Simulation summary

| Compound | Space group | Method | Result |
|---|---|---|---|
| V3FeN | Cmcm | GGA-PBEsol | unit-cell volume 214.8 Å³; number of formula units Z 4 |
| Zr8AlIn | P4/m | r²SCAN | unit-cell volume 222.4 Å³; number of formula units Z 1 |
| YTeSe | C2/m | r2SCAN+rVV10 | unit-cell volume (Z = 4) 368.5 Å³ |
| BaSiSb2 | I-42d | HSE06+D3 | unit-cell volume (16 atoms) 497.0 Å³ |
| IrGe2 | Pnnm | HSE | unit-cell volume 101.8 Å³; number of atoms in the cell 6 |
| TaW | Cmmm | r²SCAN | unit-cell volume 67.14 Å³; number of atoms in the cell 4 |
| FePd8 | I4/mmm | r²SCAN | unit-cell volume 264.6 Å³; number of formula units Z 2; volume per atom 14.70 Å³ |
| ZnCdAl2I8 | P1 | r2SCAN+D3(BJ) | unit-cell volume 467.9 Å³; number of formula units Z 1; volume per atom 38.99 Å³ |
| La2CoNiS6 | R-3 | GGA-PBEsol | unit-cell volume (hexagonal axes, 30 atoms) 535.1 Å³ |
| SrRuIrGa2 | I-4m2 | GGA-PBEsol | unit-cell volume (Z = 2) 186.9 Å³ |
| MgGaAlSe2TeS | P1 | GGA-PBEsol | unit-cell volume 180.7 Å³; number of formula units Z 1; volume per atom 25.82 Å³ |
| Ti2Pd5Pt5 | C2/m | r²SCAN | unit-cell volume (24 atoms) 359.5 Å³; volume per atom 14.98 Å³ |
| Ca2V2O7 | P-1 | HSE | unit-cell volume (Z = 2) 292.2 Å³ |
| NbMo7N8 | P3m1 | MACE-MPA-0 (machine-learned potential) | unit-cell volume 161.8 Å³; number of atoms in the cell 16; volume per atom 10.11 Å³ |
| YTiO3 | Pm-3m | GGA-PBE | unit-cell volume (5 atoms) 58.68 Å³ |
| AgO4I | I-42m | GGA-PBE | unit-cell volume (Z = 2) 205.5 Å³; volume per atom 17.13 Å³ |
| MgAg | R-3m | GGA-PBEsol | unit-cell volume (hexagonal axes) 108.6 Å³; number of formula units Z 3 |
| WMoCo8Al2 | P3m1 | SevenNet-l3i5 (machine-learned potential) | unit-cell volume 145.7 Å³; number of formula units Z 1 |
| V4N | Pm-3m | r2SCAN+rVV10 | unit-cell volume 59.35 Å³; number of atoms in the cell 5; volume per atom 11.87 Å³ |
| TlCr(PO4)2 | R-3 | r2SCAN+U | unit-cell volume (hexagonal axes, 36 atoms) 442.4 Å³; volume per atom 12.29 Å³ |
| TbB6 | Pm-3m | GGA-PBEsol | unit-cell volume 68.24 Å³; number of atoms in the cell 7 |
| Rb2Yb2Pt7 | P-3m1 | r²SCAN | unit-cell volume (Z = 1) 253.3 Å³; volume per atom 23.03 Å³ |
| ZrFe2Cu | R3m | r²SCAN | unit-cell volume (hexagonal axes) 1530 Å³; number of formula units Z 27 |
| CrMn3B2 | Fmm2 | r²SCAN | unit-cell volume 219.1 Å³; number of formula units Z 4 |